Simulation summary

| Crystal | Space group | Method | μ_spin(Mn) [μB] | experiment |
|---|---|---|---|---|
| K2Mn(SO4)2·2H2O | P-1 | r²SCAN+U | 4.29 | - |
| pyrophanite (manganese(II) titanate) | - | PBE+U | 4.18 | ordered moment 4.55 μB (I, for Mn, neutron diffraction) |
| Cu2Sb-type dimanganese antimonide | - | BEEF-vdW | 3.76 | ordered moment 3.9 μB (Cu2Sb type, for Mn, Mn2 site, antiparallel to Mn1) |
| spessartine (Mn₃Al₂Si₃O₁₂) | - | AM05 | 4.23 | - |